Computed values

formula & theory & work of separation [J/m²] & shortest distance across [Å] & contact potential [eV] \\
\hline
trigonal Ti$_6$O(0001) on hexagonal LaCu$_2$(0001) & r²SCAN+rVV10 & 3.63 & 2.40 & 0.52 \\
cubic NiMnSb(111) on NaCl-type PaN(111) & r²SCAN+rVV10 & 2.94 & 2.42 & 0.87 \\